r2SCAN+rVV10 predicts that a gallium-for-gold substitution (GaAu) in HfAuAg [P4/nmm, no. 129] (1 in 8) has an electronic DOS in a window of about ±0.4 eV centered on the Fermi energy of 0.386 states/eV per atom. DFT (r2SCAN) predicts that a neutral native arsenic interstitial (As(i)) in Hf4Sb2AsP [P-3m1, no. 164] (32-atom cell) has an electronic DOS in a window of about ±0.4 eV centered on the Fermi energy of 0.324 states/eV per atom. DFT (PBEsol) gives Ta2Co9Ni [P4/mmm] an electronic DOS in a window of about ±0.4 eV centered on the Fermi energy of 1.119 states/eV per atom, a spin polarization near the Fermi level of -38.59 %, a Voigt–Reuss–Hill shear modulus of 116.9 GPa, a polycrystalline Young's modulus (Hill) of 302.9 GPa, an elastic stiffness constant C11 of 354.2 GPa and an elastic stiffness constant C12 of 199.6 GPa. hybrid DFT (HSE06) predicts that a hafnium-for-calcium substitution (HfCa) (7-fold site) in Ca5Ir3O12 [P-62m, no. 189] (1 in 10) (remark: doubtful: the average over energy may be far from the value at the Fermi level itself, and can even change the other way) has an electronic DOS in a window of about ±0.4 eV centered on the Fermi energy of 0.294 states/eV per atom. DFT (r2SCAN) gives AgFe2SbTe4 [Fmm2] (remark: not the ground state) an electronic DOS in a window of about ±0.4 eV centered on the Fermi energy of 0.566 states/eV per atom, a spin polarization near the Fermi level of -39.99 % and a maximum local spin moment of 3.304 μB. r2SCAN+SOC gives Zr substituting for Ti in TiNb2Ga2 [P4/mbm] (1 in 6) an electronic DOS in a window of about ±0.4 eV centered on the Fermi energy of 0.704 states/eV per atom. DFT-LDA gives Au2InSn [Cm, no. 8] an electronic DOS in a window of about ±0.4 eV centered on the Fermi energy of 0.403 states/eV per atom. hybrid DFT (HSE06) gives a silicon-for-nickel substitution (SiNi) in SrLaNiO4 [I4mm, no. 107] (1 in 5) an electronic DOS in a window of about ±0.4 eV centered on the Fermi energy of 0.048 states/eV per atom, a spin polarization near the Fermi level of 100 %, a total spin magnetic moment of the cell of 5 μB and a maximum local spin moment of 1.292 μB.